Task: estimate the r2SCAN+rVV10 result for In5CuTe8 [C2].
Answer: shear modulus G 16.3 GPa, modulus of elasticity 41.6 GPa, Poisson's ratio ν 0.27, volumetric mass density 5.79 g/cm3, bulk modulus 30.5 GPa and universal elastic anisotropy index 0.92

Task: estimate the r2SCAN result for IrCr [Pmma].
Answer: shear modulus G 141 GPa, modulus of elasticity 353 GPa, Poisson's ratio ν 0.25, volumetric mass density 15.1 g/cm3, bulk modulus 233 GPa and universal elastic anisotropy index 0.25